Simulation summary

| Crystal | Space group | Functional | Calculated electronic band gap [eV] |
|---|---|---|---|
| Be4OF6 | P21 | r2SCAN | 9.15 |